Calculated properties

crystal, symmetry, theory, density ρ [g cm⁻³], energy relative to competing phases [meV per atom], atomization energy per atom [eV/atom], D(E_F) [per eV per atom]
Th2Ir5B4, Fmmm, r²SCAN, 15.46, 23, 7.33, 0.26